{"formula": "GaAl2P2As", "sg": "I4mm, no. 107", "xc": "r2SCAN meta-GGA", "unit cell volume (12 atoms) [Å³]": 203.9}
{"formula": "Ge3C", "sg": "R-3m, no. 166", "xc": "DFT (PBEsol)", "unit cell volume (hexagonal axes) [Å³]": 418.0, "number of atoms in the cell": 24}